Calculated properties

Task: estimate the r²SCAN result for TiCo4Al3 (I4/mmm).
Answer: net magnetic moment 0.00 μB per formula unit

Q: What does PBE give for lithium chromate (Li2CrO4) (Pmn21)?
A: The total spin moment per formula unit is 0.00 μB.

Task: estimate the r²SCAN result for Ni3Ga2Si3 (R-3m).
Answer: magnetic moment per formula unit 0.00 μB

Q: What does r2SCAN+U+rVV10 give for cuprous chromite (CuCrO2) (R-3m)?
A: The magnetic moment is 0.00 μB/formula unit.

Q: What does r²SCAN give for Hf2TiN (Cmmm)?
A: The magnetic moment is 0.00 μB per formula unit.

Q: What does PBEsol give for Th2GeTe (R-3m)?
A: The magnetic moment is 0.00 μB per formula unit.

Task: estimate the r2SCAN+rVV10 result for LuCuSe2 (P21/c).
Answer: net moment per formula unit 0.00 μB

Task: estimate the r²SCAN result for Sc2GaAs (Cmcm).
Answer: net magnetic moment 0.00 μB per formula unit

Q: What does r²SCAN give for Ti2WAl (Fm-3m)?
A: The total magnetic moment is 0.00 μB per formula unit.

Task: estimate the r²SCAN result for YAl3C (Cmcm).
Answer: magnetic moment 0.00 μB/formula unit

Task: estimate the r²SCAN result for Rb2Ni4Zn2O7 (P42/mnm).
Answer: total magnetic moment per formula unit 0.00 μB

Q: What does r²SCAN give for BaSn3S4 (Pm)?
A: The magnetic moment is 0.00 μB per formula unit.